D022 TaNi3 [I4/mmm] by r2SCAN meta-GGA -> cell volume V (Z = 2) 96.00 Å³
Zr5Sn2C3 [R-3m] by HSE06 hybrid DFT -> cell volume V (hexagonal axes) 506.0 Å³, number of formula units Z 3, volume per atom 16.87 Å³
K3Pb4O6 [R3] by r2SCAN meta-GGA -> cell volume V (hexagonal axes) 917.3 Å³, number of atoms in the cell 39, volume per atom 23.52 Å³
YbMn2AsN [Cmcm] by r2SCAN meta-GGA -> cell volume V (20 atoms) 306.0 Å³
Heusler Ni2MnSn by GGA-PBEsol -> cell volume V (Z = 4) 211.9 Å³
Y2AlSnSi2 [P-1] by MACE-MPA-0 (machine-learned potential) -> cell volume V 126.8 Å³, number of formula units Z 1
Ba3WSe6 [Fm-3m] by PET-MAD-S 1.6 (machine-learned potential) -> cell volume V 1310 Å³, number of atoms in the cell 40
Li2ClBr [R-3m] by DFT-LDA -> cell volume V (hexagonal axes) 204.1 Å³, number of formula units Z 3
Sr3Ca3HfO8 [C2/m] by GGA-PBEsol -> cell volume V (Z = 2) 471.1 Å³
NiCu [Pm-3m] by GGA-PBEsol -> cell volume V 21.62 Å³, number of atoms in the cell 2
PtPd2CoSi4 [Pm] by GGA-PBEsol -> cell volume V 110.5 Å³, number of atoms in the cell 8
Ag2As2S7 [C2/m] by PET-MAD-S 1.6 (machine-learned potential) -> cell volume V (Z = 2) 545.3 Å³
SrSe [R3m] by PET-MAD-S 1.6 (machine-learned potential) -> cell volume V (hexagonal axes) 372.5 Å³, number of atoms in the cell 12, volume per atom 31.04 Å³
GeSi5 [P21/m] by HSE06 hybrid DFT -> cell volume V (Z = 2) 246.3 Å³
Ga3Al2N2SbP2 [Cm] by r2SCAN meta-GGA -> cell volume V 344.1 Å³, number of formula units Z 2, volume per atom 17.20 Å³
Mn4N3 [P4/nmm] by r2SCAN meta-GGA -> cell volume V 142.2 Å³, number of atoms in the cell 14
MoAl8 [I4/mmm] by r²SCAN+D3(BJ) -> cell volume V 276.2 Å³, number of formula units Z 2
Ge2MoN4 [P-6m2] by r2SCAN meta-GGA -> cell volume V 160.6 Å³, number of atoms in the cell 14, volume per atom 11.47 Å³
GaAl2As3 [C2221] by PET-OMAD-S (machine-learned potential) -> cell volume V (Z = 4) 548.6 Å³
Mg2ZnN2 [I4/mmm] by GGA-PBE -> cell volume V 123.1 Å³, number of atoms in the cell 10, volume per atom 12.31 Å³
Zr5Ga2Sb [I4/mcm] by r2SCAN meta-GGA -> cell volume V (32 atoms) 667.2 Å³, volume per atom 20.85 Å³
Li2CoTcO4 [C2] by r²SCAN+U -> cell volume V 297.0 Å³, number of formula units Z 4, volume per atom 9.280 Å³
Cr2CoGa [Fm-3m] by GGA-PBE -> cell volume V (16 atoms) 206.4 Å³, volume per atom 12.90 Å³
SrLa3SbSe4 [P-1] by r2SCAN meta-GGA -> cell volume V (Z = 2) 621.2 Å³